First-principles data

Within DFT-r2SCAN, rock-salt YN (No. 225) (carriers: holes, per-atom: 0.1) is found to have a SC transition temperature (r2SCAN, hole-doped, 0.1 h⁺/atom) of 0.0 K, a superconducting Tc from an anisotropic r2SCAN calculation at a hole concentration of 0.1 per atom of 0.0 K, a r2SCAN λep at a hole doping of 0.1 h⁺/atom of 0.26 and an Allen–Dynes log-average phonon frequency (0.1 holes/atom, r2SCAN) of 35.0 meV.